{"compound": "F6VY", "space_group": "Fm-3m, No. 225", "method": "hybrid DFT (HSE06)", "highest V on-site moment magnitude within atom-centered spheres [μ_B]": 1.55}
{"compound": "simple cubic elemental bismuth", "method": "r²SCAN+rVV10", "bulk modulus [GPa]": 51, "measured": "Bi (R-3m): bulk modulus 31.5 GPa (298 K, isothermal)"}
{"compound": "C2SiZr4", "space_group": "P63/mmc, No. 194", "method": "DFT (r2SCAN)", "formation energy from the elements [eV per atom]": -0.77}
{"compound": "Bi4CaIn2Sr2", "space_group": "C2/m, No. 12", "method": "r²SCAN+rVV10", "occupied Bi 6p band centre relative to E_F [eV]": -2.67}